crystal, symmetry, case, functional, transition level above valence band (+2/+1) [eV], transition level below conduction band (+2/+1) [eV], transition level above valence band (+1/0) [eV], transition level below conduction band (+1/0) [eV]
AgZn₂AlS₄ (silver zinc aluminum sulfide), No. 121, ytterbium atom occupying a silver lattice site (YbAg), HSE, 0.28, 2.81, 3.04, 0.04